First-principles data

Q: What does DFT (r2SCAN) give for Sr2P2S6 (space group #14)?
A: The mean Sr Bader volume is 19.1 Å^3, the mean P Bader volume is 10.8 Å^3 and the mean S Bader volume is 30.4 Å^3.

Task: estimate the DFT (r2SCAN) result for LaHfPd4Al2 (space group #187).
Answer: mean La Bader volume 22.1 Å^3, mean Hf Bader volume 14.2 Å^3, mean Pd Bader volume 23.5 Å^3 and mean Al Bader volume 9.7 Å^3

Task: estimate the DFT (r2SCAN) result for CuScSnS3 (space group #63).
Answer: mean Cu Bader volume 12.1 Å^3, mean Sc Bader volume 10.1 Å^3, mean Sn Bader volume 21.1 Å^3 and mean S Bader volume 24.4 Å^3

Task: estimate the DFT (r2SCAN) result for Ba5Sn2 (space group #72).
Answer: mean Ba Bader volume 37.1 Å^3 and mean Sn Bader volume 62.5 Å^3